| compound | symmetry | method | C44 [GPa] | C55 [GPa] | C66 [GPa] |
|---|---|---|---|---|---|
| Y4CoCu3 | Pmm2 | DFT (r2SCAN) | 26.9 | 18.0 | 34.1 |